formula	symmetry	method	result
YInN2	Pm	PET-OMat-S (machine-learned potential)	cell volume 166.7 Å³; number of formula units Z 3; volume per atom 13.89 Å³
NbHf₅C₂N₄	No. 164	MACE-MPA-0 (machine-learned potential)	volume of the conventional unit cell 140.9 Å³; number of formula units Z 1
BeZn3Te4	R3m	MACE-MPA-0+D3(BJ) (machine-learned potential)	unit cell volume (hexagonal axes, Z = 3) 645.9 Å³
ZrGe₂SiO₈	No. 1	DFT (PBEsol)	unit cell volume 407.4 Å³; number of atoms in the cell 24; volume per atom 16.98 Å³
magnesium telluride	No. 136	DFT (PBEsol)	cell volume V 278.8 Å³; number of atoms in the cell 8
Cu₂BaAs₂	No. 139	DFT (r2SCAN)	unit cell volume 208.1 Å³; number of formula units Z 2; volume per atom 20.81 Å³
In₃Ba	No. 221	DFT (PBE)	conventional cell volume 127.2 Å³; number of formula units Z 1
RbGeO(PO4)	Pna21	DFT (r2SCAN)	volume of the conventional unit cell (64 atoms) 828.2 Å³; volume per atom 12.94 Å³
TaZrSi₂	No. 59	DFT (PBE)	unit cell volume (8 atoms) 137.9 Å³; volume per atom 17.23 Å³
In₄Cs₄Po₃Te	No. 8	DFT (PBEsol)	cell volume 1032 Å³; number of formula units Z 2
Ga₂MoTi₃C₂	No. 156	DFT (r2SCAN)	cell volume V (8 atoms) 107.3 Å³; volume per atom 13.41 Å³
Pt₂P₃N	No. 4	DFT (PBEsol)	cell volume 167.2 Å³; number of atoms in the cell 12
InAg₂Mg	No. 225	DFT (r2SCAN)	unit cell volume 299.3 Å³; number of atoms in the cell 16
LiCsSeO₄	No. 216	hybrid DFT (HSE06)	volume of the unit cell 544.1 Å³; number of formula units Z 4
Ni₂LiF₆	No. 136	DFT (r2SCAN)	volume of the unit cell 182.7 Å³; number of atoms in the cell 18; volume per atom 10.15 Å³
FeB-type NiY	No. 62	DFT (PBEsol)	unit cell volume 155.1 Å³; number of atoms in the cell 8; volume per atom 19.39 Å³
Sn₂Ag₂LaCa₂	No. 166	DFT (r2SCAN)	cell volume (hexagonal axes) 576.4 Å³; number of atoms in the cell 21; volume per atom 27.45 Å³
MgRbSbI₆	No. 149	r2SCAN-L	conventional cell volume (Z = 1) 407.7 Å³
Gd3ZrBi5	P63/mcm	PBE+U	volume of the conventional unit cell (18 atoms) 522.0 Å³
Rh₇Nb	No. 225	DFT (r2SCAN)	unit cell volume (32 atoms) 451.2 Å³; volume per atom 14.10 Å³
Al₂Ta₅C₃	No. 166	LAK	unit-cell volume (hexagonal axes) 418.2 Å³; number of atoms in the cell 30
BiIn₈	No. 139	DFT (r2SCAN)	unit cell volume (Z = 2) 492.7 Å³
SnTi₄Sb₂	No. 122	DFT (r2SCAN)	unit cell volume (28 atoms) 552.4 Å³; volume per atom 19.73 Å³
Mo₄V₂N₇	No. 193	DFT (r2SCAN)	unit-cell volume (78 atoms) 773.0 Å³